{"compound": "Cs2MnPdF6", "space_group": "Fm-3m, no. 225", "method": "r2SCAN+rVV10", "unit cell volume (Z = 4) [Å³]": 639.6}